Calculated properties

We ran r2SCAN on orthorhombic ScGaAl2N4 (space group Cmmm) and found that its unit cell volume is 150.7 Å³ and its number of atoms in the cell is 16.

When monoclinic ZnGa2S2Te2 (space group C2) is calculated with HSE06, the unit cell volume (14 atoms) is 366.6 Å³.